First-principles data

| compound | space group | functional | remark | result |
|---|---|---|---|---|
| Y₃MgS | Pm3̄m | r2SCAN | - | cell volume 143.5 Å³; number of atoms in the cell 5; volume per atom 28.69 Å³ |
| Pd₅CuTi₂ | I4/mmm | EAM (force field) | - | cell volume 246.1 Å³; number of formula units Z 2 |
| NaCsTe | P6̄m2 | vdW-DF3-opt1 | - | cell volume 123.4 Å³; number of atoms in the cell 3 |
| InAu₅ | P6̄2m | LDA | - | cell volume 103.0 Å³; number of atoms in the cell 6 |
| orthorhombic CuSrO₂ | - | PBEsol | - | cell volume (16 atoms) 224.2 Å³ |
| SnInAg | P3m1 | SevenNet-l3i5 (machine-learned potential) | - | cell volume (3 atoms) 73.36 Å³ |
| Co₇Fe₃ | Amm2 | SevenNet-0 (machine-learned potential) | - | cell volume 219.8 Å³; number of atoms in the cell 20 |
| Sn₂BaSb₂ | R3̄m | r²SCAN+rVV10 | - | cell volume (hexagonal axes) 584.7 Å³; number of formula units Z 3; volume per atom 38.98 Å³ |
| TaNbW2O8 | Cmm2 | SevenNet-l3i5 (machine-learned potential) | doubtful: it relaxed to a cell whose proportions differ from the given one's by over 8% | cell volume (24 atoms) 303.2 Å³ |
| Ta₅Hf₂N₇ | C2/m | r2SCAN | - | cell volume (28 atoms) 305.5 Å³ |
| Zn₂AuPd₂Sr | Cmmm | r2SCAN | - | cell volume (Z = 4) 451.4 Å³; volume per atom 18.81 Å³ |
| Ba2Pd4InGe | P-3m1 | r2SCAN | - | cell volume (Z = 1) 198.6 Å³; volume per atom 24.82 Å³ |
| W₂MnYO₈ | P2/c | r²SCANh | - | cell volume (Z = 2) 286.6 Å³ |
| NaHgAsO4 | Cmcm | r2SCAN | - | cell volume 386.1 Å³; number of atoms in the cell 28; volume per atom 13.79 Å³ |
| ordered Mg₀.₅Cd₀.₅S | R3m | PET-OMAD-S (machine-learned potential) | - | cell volume (hexagonal axes) 283.5 Å³; number of atoms in the cell 12 |
| Ti3N4 | Pnma | PBEsol | - | cell volume (28 atoms) 273.2 Å³; volume per atom 9.756 Å³ |
| WKCsO₂F₄ | Cm | r2SCAN | - | cell volume (18 atoms) 324.1 Å³; volume per atom 18.01 Å³ |
| Ga₃AsN₂ | Cmc2₁ | LDA | - | cell volume (24 atoms) 338.3 Å³ |
| PdCu₂Si | I4̄m2 | r2SCAN | - | cell volume (8 atoms) 99.92 Å³; volume per atom 12.49 Å³ |
| AuTa₄C₂S | P6̄m2 | LDA | - | cell volume (8 atoms) 109.5 Å³ |
| LaScB₆H₂₄ | Fm3̄ | r2SCAN | - | cell volume (Z = 4) 1344 Å³ |
| RhCu2In | P4/mmm | LDA | - | cell volume 54.37 Å³; number of formula units Z 1 |
| AcNi4In | Cmmm | r2SCAN | - | cell volume 197.3 Å³; number of atoms in the cell 12 |
| Nb3Se5Cl7 | P21/m | PBEsol | - | cell volume 776.4 Å³; number of atoms in the cell 30 |